{"formula": "Na₃Fe₂SbO₆", "sg": "C2/m", "xc": "r2SCAN+U", "magnitude of ms(Fe) with SOC [μ_B]": 3.49}
{"formula": "CuPdPt₂O₆", "sg": "Cmmm", "xc": "r²SCAN", "magnitude of ms(Cu) with SOC [μ_B]": 0.62}
{"formula": "SrCuW₂O₈", "sg": "P1̄", "xc": "r²SCAN", "magnitude of ms(Cu) with SOC [μ_B]": 0.66}
{"formula": "Sr₂TiWO₆", "sg": "P1̄", "xc": "r2SCAN+U", "magnitude of ms(W) with SOC [μ_B]": 0.79}
{"formula": "TaMn12", "sg": "Fmm2", "xc": "r²SCAN", "magnitude of ms(Ta) with SOC [μ_B]": 0.19, "net spin magnetisation including spin-orbit coupling [μB per formula unit]": 2.54}
{"formula": "V4Co2Ir3", "sg": "C2/m", "xc": "r²SCAN", "magnitude of ms(Co) with SOC [μ_B]": 1.18}
{"formula": "Pu₃Br₇Cl", "sg": "P3m1", "xc": "r2SCAN+rVV10", "magnitude of ms(Pu) with SOC [μ_B]": 4.86, "net spin magnetisation including spin-orbit coupling [μB per formula unit]": 15.57}
{"formula": "EuPdSn", "sg": "Pnma", "xc": "r²SCAN", "magnitude of ms(Eu) with SOC [μ_B]": 6.73}
{"formula": "Zr₂NbTe₆", "sg": "C2/m", "xc": "r2SCAN+rVV10", "magnitude of ms(Nb) with SOC [μ_B]": 0.41}
{"formula": "Fr₂YbInI₆", "sg": "Fm3̄m", "xc": "r2SCAN+rVV10", "magnitude of ms(Yb) with SOC [μ_B]": 0.30}
{"formula": "Pu2Br8F", "sg": "C2/m", "xc": "r2SCAN+rVV10", "magnitude of ms(Pu) with SOC [μ_B]": 3.45, "net spin magnetisation including spin-orbit coupling [μB per formula unit]": 6.75}
{"formula": "MnAu₄Zn₇", "sg": "P1̄", "xc": "r²SCAN", "magnitude of ms(Mn) with SOC [μ_B]": 3.88}